Calculated properties

- Ba₂NiPt₃Sn₄ intermetallic (P-4m2, #115): r²SCAN first-neighbor distance r(Ni–Sn) 2.66 Å, first-neighbor distance r(Pt–Sn) 2.66 Å, first-neighbor distance r(Ba–Ni) 3.52 Å
- Cs₃AcBi₂O₆ (cesium actinium bismuth oxide) (P-3m1, #164): r2SCAN+rVV10 first-neighbor distance r(Bi–O) 2.05 Å, first-neighbor distance r(Ac–O) 2.48 Å, first-neighbor distance r(Cs–O) 3.15 Å
- YMgGa₄ intermetallic (Immm, #71): r²SCAN nearest-neighbour Ga–Ga distance 2.61 Å, first-neighbor distance r(Mg–Ga) 2.87 Å, first-neighbor distance r(Y–Ga) 3.01 Å
- MgRuB (magnesium ruthenium boride) (Cmcm, #63): r²SCAN first-neighbor distance r(Ru–B) 2.12 Å, first-neighbor distance r(Mg–B) 2.46 Å
- Mg₆AuGa intermetallic (I4/mmm, #139): r²SCAN first-neighbor distance r(Mg–Au) 2.87 Å, first-neighbor distance r(Mg–Ga) 2.87 Å, nearest-neighbour Mg–Mg distance 2.99 Å
- Ca₂TiRuO₆ (calcium titanium ruthenium oxide) (P2₁/c, #14): r²SCAN first-neighbor distance r(Ti–O) 1.95 Å, first-neighbor distance r(Ru–O) 1.98 Å, first-neighbor distance r(Ca–O) 2.34 Å
- Li₃MgRh₂O₆ (lithium magnesium rhodium oxide) (C2/m, #12): r²SCAN first-neighbor distance r(Rh–O) 2.04 Å, first-neighbor distance r(Mg–O) 2.07 Å, first-neighbor distance r(Li–O) 2.09 Å
- BaAu2Bi2 (P4/nmm): r2SCAN+rVV10 first-neighbor distance r(Au–Bi) 2.77 Å, first-neighbor distance r(Ba–Au) 3.65 Å
- VFe₂Ir intermetallic (P4/mmm, #123): r²SCAN nearest-neighbour Fe–Fe distance 2.62 Å, first-neighbor distance r(V–Ir) 2.62 Å
- Ca₈Pt₃Au₂ intermetallic (Cmmm, #65): r²SCAN first-neighbor distance r(Ca–Pt) 2.99 Å, first-neighbor distance r(Ca–Au) 3.09 Å
- Ag3Mg4F12 (Im-3): r²SCAN first-neighbor distance r(Mg–F) 1.99 Å, first-neighbor distance r(Ag–F) 2.31 Å
- AcZnSnH (actinium zinc tin hydride) (P3m1, #156): r²SCAN first-neighbor distance r(Zn–H) 1.79 Å, first-neighbor distance r(Ac–H) 2.64 Å, first-neighbor distance r(Zn–Sn) 2.66 Å